Calculated properties

Q: What does r2SCAN+rVV10 give for Ba6RhS2Cl3 (space group C2/m)?
A: The formation energy is -2.0 eV/atom.